GaNb2Te4 [C2/m] was studied in r2SCAN+rVV10, where its density of states at the Fermi level equals 0.37 per eV per atom. Within r2SCAN, tetragonal Ba2LuCu3O6 [P4/mmm] is found to have a ratio of bulk modulus to shear modulus of 2.23, a speed of longitudinal sound waves of 4.93 km s⁻¹, a transverse sound velocity of 2.61 km s⁻¹, an average acoustic velocity of 2.92 km s⁻¹, a ΘD of 357 K and a κL,min of 0.95 W m-1 K-1. Within r2SCAN+rVV10, tetragonal Fr2CuBrCl6 [I4/mmm] is found to have a distance to the convex hull of 0.0 meV/atom, a ρ of 4.44 g/cm^3 and a ΔHf (incl. SOC) of -1.283 eV per atom. Within r2SCAN, tetragonal K2BaPuF8 [I-4m2] is found to have a calculated direct gap Eg^dir of 1.66 eV.